First-principles data

Co$_3$Zn$_2$Ge$_2$, (0001) surface slab, about 13 Å thick (on the ordered crystal's own axes), with Ag for the outermost Zn; LDA; mean density of states in a window of roughly ±0.2 eV centred on E$_F$: 0.810 states/eV per atom